r2SCAN predicts that orthorhombic InOSc3 [Pmmm] has an incompressibility of 95 GPa.
r2SCAN gives tetragonal IrMn2Rh [P4/mmm] an incompressibility of 198 GPa.
r2SCAN gives orthorhombic C2TaTi [Pmmn] an incompressibility of 298 GPa.
r2SCAN predicts that Sr2BiCdO6 [P21/c] has an incompressibility of 108 GPa.